{"compound": "Ra2MnZrO6", "space_group": "#225", "method": "r2SCAN+U shifted to the HSE06 gap", "refractive index at long wavelengths": 2.30, "electronic permittivity": 5.28, "refractive index at 589 nm": 2.41, "Abbe number": 13, "onset of direct absorption at 1 per μm [eV]": 3.21, "calculated onset above band gap [eV]": 0.03}
{"compound": "RbK4Np3O12", "space_group": "#229", "method": "r2SCAN shifted to the HSE06 gap", "refractive index at long wavelengths": 1.92, "electronic permittivity": 3.70, "refractive index at 589 nm": 1.98, "Abbe number": 22, "onset of direct absorption at 1 per μm [eV]": 3.97, "calculated onset above band gap [eV]": 1.11}
{"compound": "BaSmAuTe3", "space_group": "#63", "method": "r2SCAN+rVV10 shifted to the HSE06 gap", "refractive index at long wavelengths": 2.99, "electronic permittivity": 8.96, "refractive index at 589 nm": 3.51, "birefringence at long wavelengths": 0.082, "birefringence at 589 nm": 0.126, "onset of direct absorption at 1 per μm [eV]": 1.79}
{"compound": "Cs2Se3", "space_group": "Cmc21", "method": "r2SCAN+rVV10 shifted to the HSE06 gap", "refractive index at long wavelengths": 2.22, "electronic permittivity": 4.91, "refractive index at 589 nm": 2.52, "birefringence at long wavelengths": 0.498, "birefringence at 589 nm": 0.937, "onset of direct absorption at 1 per μm [eV]": 1.77}
{"compound": "K2Zn5P4", "space_group": "#63", "method": "r2SCAN shifted to the HSE06 gap", "refractive index at long wavelengths": 3.04, "electronic permittivity": 9.27, "refractive index at 589 nm": 3.51, "birefringence at long wavelengths": 0.110, "birefringence at 589 nm": 0.154, "onset of direct absorption at 1 per μm [eV]": 2.32}
{"compound": "CsBa2(N3)5", "space_group": "#62", "method": "r2SCAN shifted to the HSE06 gap", "refractive index at long wavelengths": 1.83, "electronic permittivity": 3.34, "refractive index at 589 nm": 1.87, "birefringence at long wavelengths": 0.144, "birefringence at 589 nm": 0.159, "Abbe number": 26}
{"compound": "CsHgNiCl6", "space_group": "#5", "method": "r2SCAN+U+rVV10 shifted to the HSE06 gap", "refractive index at long wavelengths": 2.48, "electronic permittivity": 6.13, "refractive index at 589 nm": 1.69, "birefringence at long wavelengths": 1.220, "birefringence at 589 nm": 0.432, "onset of direct absorption at 1 per μm [eV]": 0.84}
{"compound": "Hg2SiTe4", "space_group": "#121", "method": "r2SCAN shifted to the HSE06 gap + spin-orbit coupling", "refractive index at long wavelengths": 3.14, "electronic permittivity": 9.87, "refractive index at 589 nm": 3.80, "birefringence at long wavelengths": 0.061, "birefringence at 589 nm": 0.034, "onset of direct absorption at 1 per μm [eV]": 1.34}
{"compound": "C18H17IO3", "space_group": "P21", "method": "r2SCAN+rVV10 shifted to the HSE06 gap", "refractive index at long wavelengths": 1.79, "electronic permittivity": 3.22, "refractive index at 589 nm": 1.85, "birefringence at long wavelengths": 0.245, "birefringence at 589 nm": 0.282, "Abbe number": 20}
{"compound": "K2Zn2MnTe4", "space_group": "C2/m", "method": "r2SCAN+rVV10 shifted to the HSE06 gap", "refractive index at long wavelengths": 2.52, "electronic permittivity": 6.37, "refractive index at 589 nm": 2.75, "birefringence at long wavelengths": 0.132, "birefringence at 589 nm": 0.196, "onset of direct absorption at 1 per μm [eV]": 2.68}
{"compound": "RbLi2VS4", "space_group": "#40", "method": "r2SCAN+rVV10 shifted to the HSE06 gap", "refractive index at long wavelengths": 2.15, "electronic permittivity": 4.64, "refractive index at 589 nm": 2.34, "birefringence at long wavelengths": 0.042, "birefringence at 589 nm": 0.085, "onset of direct absorption at 1 per μm [eV]": 2.70}
{"compound": "Mn2Am3Sb3O14", "space_group": "#166", "method": "r2SCAN+U shifted to the HSE06 gap", "refractive index at long wavelengths": 2.07, "electronic permittivity": 4.30, "refractive index at 589 nm": 2.25, "birefringence at long wavelengths": 0.052, "birefringence at 589 nm": 0.147, "onset of direct absorption at 1 per μm [eV]": 2.23}
{"compound": "pyrochlore Y2Ge2O7", "method": "r2SCAN shifted to the HSE06 gap", "refractive index at long wavelengths": 1.95, "electronic permittivity": 3.80, "refractive index at 589 nm": 1.98, "Abbe number": 50, "onset of direct absorption at 1 per μm [eV]": 5.60, "calculated onset above band gap [eV]": 0.41, "observed": "Y2Ge2O7 (P41212): refractive index = 1.84"}
{"compound": "Ca3Si2O7", "space_group": "#14", "method": "r2SCAN shifted to the HSE06 gap", "refractive index at long wavelengths": 1.65, "electronic permittivity": 2.73, "refractive index at 589 nm": 1.67, "birefringence at long wavelengths": 0.013, "birefringence at 589 nm": 0.013, "Abbe number": 63, "observed": "refractive index = 1.644 (rankinite, at 589 nm, biaxial crystal), size of the birefringence = 0.009 (rankinite, single crystal, at 589 nm)"}
{"compound": "Tl3PS4", "space_group": "#62", "method": "r2SCAN+rVV10 shifted to the HSE06 gap", "refractive index at long wavelengths": 2.60, "electronic permittivity": 6.76, "refractive index at 589 nm": 2.81, "birefringence at long wavelengths": 0.007, "birefringence at 589 nm": 0.013, "onset of direct absorption at 1 per μm [eV]": 2.99}
{"compound": "C12H8N2O4Zn", "space_group": "Fdd2", "method": "r2SCAN+rVV10 shifted to the HSE06 gap", "refractive index at long wavelengths": 1.73, "electronic permittivity": 2.99, "refractive index at 589 nm": 1.76, "birefringence at long wavelengths": 0.185, "birefringence at 589 nm": 0.200, "Abbe number": 30}
{"compound": "BaTb2NiO5", "space_group": "Immm", "method": "r2SCAN+U shifted to the HSE06 gap", "refractive index at long wavelengths": 2.03, "electronic permittivity": 4.11, "refractive index at 589 nm": 2.07, "birefringence at long wavelengths": 0.035, "birefringence at 589 nm": 0.038, "Abbe number": 35}
{"compound": "Na3PaO4", "space_group": "#69", "method": "r2SCAN shifted to the HSE06 gap", "refractive index at long wavelengths": 1.77, "electronic permittivity": 3.15, "refractive index at 589 nm": 1.80, "birefringence at long wavelengths": 0.112, "birefringence at 589 nm": 0.116, "Abbe number": 43}
{"compound": "Li2MgPdF6", "space_group": "#1", "method": "r2SCAN shifted to the HSE06 gap", "refractive index at long wavelengths": 1.52, "electronic permittivity": 2.30, "refractive index at 589 nm": 1.53, "birefringence at long wavelengths": 0.102, "birefringence at 589 nm": 0.112, "Abbe number": 49}
{"compound": "InPSe2S2", "space_group": "#1", "method": "r2SCAN+rVV10 shifted to the HSE06 gap", "refractive index at long wavelengths": 2.48, "electronic permittivity": 6.16, "refractive index at 589 nm": 2.65, "birefringence at long wavelengths": 0.116, "birefringence at 589 nm": 0.144, "Abbe number": 11}
{"compound": "Cs2RbTlO3", "space_group": "#12", "method": "r2SCAN+rVV10 shifted to the HSE06 gap", "refractive index at long wavelengths": 1.90, "electronic permittivity": 3.61, "refractive index at 589 nm": 1.98, "birefringence at long wavelengths": 0.105, "birefringence at 589 nm": 0.139, "Abbe number": 12}
{"compound": "NaGeO(AsO4)", "space_group": "#15", "method": "r2SCAN shifted to the HSE06 gap", "refractive index at long wavelengths": 1.79, "electronic permittivity": 3.20, "refractive index at 589 nm": 1.81, "birefringence at long wavelengths": 0.048, "birefringence at 589 nm": 0.051, "Abbe number": 45}
{"compound": "Na4SrSi3O9", "space_group": "#155", "method": "r2SCAN shifted to the HSE06 gap", "refractive index at long wavelengths": 1.57, "electronic permittivity": 2.47, "refractive index at 589 nm": 1.58, "birefringence at long wavelengths": 0.001, "birefringence at 589 nm": 0.001, "Abbe number": 64}
{"compound": "AgScUSe4", "space_group": "#74", "method": "r2SCAN+rVV10 shifted to the HSE06 gap", "refractive index at long wavelengths": 2.67, "electronic permittivity": 7.14, "refractive index at 589 nm": 2.99, "birefringence at long wavelengths": 0.143, "birefringence at 589 nm": 0.599, "onset of direct absorption at 1 per μm [eV]": 1.77}